Computed values

orthorhombic PdB (Cmcm)
functional: GGA-PBEsol
volume of the conventional unit cell (Z = 4): 81.12 Å³

PbSnTe2 (R3m)
functional: r²SCAN
volume of the conventional unit cell (hexagonal axes): 424.0 Å³
number of formula units Z: 3

tetragonal TbAgTe2 (P-42_1m)
functional: r²SCAN
volume of the conventional unit cell: 239.8 Å³
number of formula units Z: 2
volume per atom: 29.97 Å³

tetragonal AlNbO4 (aluminium niobate) (P-4m2)
functional: optB88-vdW
volume of the conventional unit cell (6 atoms): 60.52 Å³
volume per atom: 10.09 Å³

orthorhombic TiGeO4 (Cmmm)
functional: SevenNet-0 (machine-learned potential)
volume of the conventional unit cell (Z = 2): 123.0 Å³

PdPS (Pbcn)
functional: optB86b-vdW
volume of the conventional unit cell (Z = 8): 437.0 Å³

tetragonal SnSi2 (I4/mmm)
functional: GGA-PBEsol
volume of the conventional unit cell (Z = 2): 113.2 Å³

triclinic K6FeSi8 (P-1)
functional: r²SCAN
volume of the conventional unit cell (Z = 1): 456.3 Å³

rhombohedral Na2Mn5Sb4 (R-3m)
functional: r²SCAN
volume of the conventional unit cell (hexagonal axes, Z = 3): 818.7 Å³

orthorhombic Sc5TiIn6 (Immm)
functional: r²SCAN
volume of the conventional unit cell: 522.5 Å³
number of atoms in the cell: 24

Fe2TcIn (P4/nmm)
functional: r²SCAN
volume of the conventional unit cell (8 atoms): 119.8 Å³

tetragonal NpIr2Ge2 (I4/mmm)
functional: SevenNet-l3i5 (machine-learned potential)
volume of the conventional unit cell (Z = 2): 180.6 Å³

monoclinic Co3Ag2Ni (C2/m)
functional: BEEF-vdW
volume of the conventional unit cell: 163.0 Å³
number of atoms in the cell: 12

monoclinic Ag2Ga2SSe3 (C2)
functional: DFT-LDA
volume of the conventional unit cell: 363.4 Å³
number of formula units Z: 2
volume per atom: 22.71 Å³

TiNi3Al2 (P-3m1)
functional: r²SCAN
volume of the conventional unit cell (6 atoms): 73.44 Å³
volume per atom: 12.24 Å³

monoclinic Ti2I5Br (Cm)
functional: rVV10
volume of the conventional unit cell: 546.1 Å³
number of formula units Z: 2

orthorhombic CrB4 (chromium tetraboride) (Immm)
functional: SevenNet-l3i5 (machine-learned potential)
volume of the conventional unit cell (Z = 2): 74.34 Å³
volume per atom: 7.434 Å³

tetragonal AgSn (I4_1/amd)
functional: r²SCAN-L
volume of the conventional unit cell: 177.6 Å³
number of atoms in the cell: 8

CaTaO3 (Imma)
functional: DFT-LDA
volume of the conventional unit cell (20 atoms): 237.0 Å³
volume per atom: 11.85 Å³

YTlTe2 (C2/m)
functional: GGA-PBEsol
volume of the conventional unit cell: 263.6 Å³
number of atoms in the cell: 8

orthorhombic AgAuO2 (Cmcm)
functional: SevenNet-0 (machine-learned potential)
volume of the conventional unit cell: 262.5 Å³
number of atoms in the cell: 16

monoclinic WMoS2Se2 (Pm)
functional: r²SCAN+D3(BJ)
volume of the conventional unit cell: 231.5 Å³
number of formula units Z: 2

rhombohedral Mg2SnTe2I2 (R-3m)
functional: r²SCAN+rVV10
volume of the conventional unit cell (hexagonal axes): 664.4 Å³
number of atoms in the cell: 21
volume per atom: 31.64 Å³

monoclinic SnIr2O6 (C2/m)
functional: rev-vdW-DF2
volume of the conventional unit cell (18 atoms): 225.0 Å³

trigonal BaRhH2 (P3_121)
functional: r²SCAN+rVV10
volume of the conventional unit cell (Z = 3): 175.8 Å³

YTlSe2 (R-3m)
functional: AM05
volume of the conventional unit cell (hexagonal axes): 342.1 Å³
number of formula units Z: 3

tetragonal NbRh2Al3 (P4/mmm)
functional: PET-OMat-S (machine-learned potential)
volume of the conventional unit cell: 87.87 Å³
number of formula units Z: 1

CoAg (P-6m2)
functional: GGA-PBEsol
volume of the conventional unit cell (Z = 1): 27.57 Å³

monoclinic ordered ScAgTiSe3.5S0.5 (Cm)
functional: PET-OMAD-S (machine-learned potential)
volume of the conventional unit cell (28 atoms): 630.5 Å³

rhombohedral ordered Cd0.6Zn0.4Te (R3m)
functional: HSEsol
volume of the conventional unit cell (hexagonal axes): 945.3 Å³
number of atoms in the cell: 30
volume per atom: 31.51 Å³

tetragonal K2Fe2GeAs4 (P4_2/mcm)
functional: r²SCAN
volume of the conventional unit cell (Z = 2): 446.4 Å³

orthorhombic AgGaTeSe (I2_12_12_1)
functional: r²SCAN+rVV10
volume of the conventional unit cell (Z = 4): 435.2 Å³
volume per atom: 27.20 Å³